First-principles data

With OFR2, we obtain for cubic CrAl (Pm-3m) (remark: not the ground state) a calculated electronic band gap of 0.00 eV.
Calculations on Cs3Tm11Te18 (C2/m) with r2SCAN+rVV10 (remark: 4f levels left out) yield a calculated electronic band gap of 1.16 eV.
With DFT-r2SCAN, we obtain for orthorhombic CaIrGaSn (Cmc2_1) a calculated electronic band gap of 0.00 eV.
Calculations on YSb3S6 (P21/m) with DFT-HSE06 yield a calculated electronic band gap of 1.56 eV.
Calculations on cubic Mo4Cu3O12 (Im-3) with DFT-HSE06 yield a calculated electronic band gap of 0.00 eV.
Calculations on monoclinic Sn3S4 (C2/m) with GW (G0W0 from r2SCAN) yield a calculated electronic band gap of 0.81 eV.
Calculations on RbAgSe (P63/mmc) (on the lattice of KAgSe) with r2SCAN0 yield a calculated electronic band gap of 2.16 eV.
Calculations on YGaAlAs3 (C2221) (on the lattice of InGaAlAs3) with DFT-HSE06 yield a calculated electronic band gap of 1.68 eV.
With DFT-HSE06, we obtain for TiTa2C2 (Immm) (on the lattice of HfTa2C2) a calculated electronic band gap of 0.00 eV.
With DFT-HSE06, we obtain for orthorhombic MoCuAl (Imma) a calculated electronic band gap of 0.00 eV.
With r2SCANh, we obtain for trigonal LuHBrI (P-3m1) a calculated electronic band gap of 4.17 eV.
With r2SCANh, we obtain for monoclinic Na2In2GeSe6 (Cc) a calculated electronic band gap of 2.51 eV. When it is measured, the band gap is 2.47 eV (monoclinic).
With DFT-HSE06, we obtain for TaCo2Al3 (P4/mmm) a calculated electronic band gap of 0.00 eV.
With DFT-PBEsol, we obtain for tetragonal Pb2SnCd2Se5 (I4mm) a calculated electronic band gap of 0.00 eV.
With DFT-HSE06, we obtain for cubic SrAlO3 (Pm-3m) (using the SrFeO3 cell parameters) a calculated electronic band gap of 0.00 eV.
With PBEsol+D3(BJ), we obtain for bcc sulfur(VI) fluoride a calculated electronic band gap of 5.70 eV.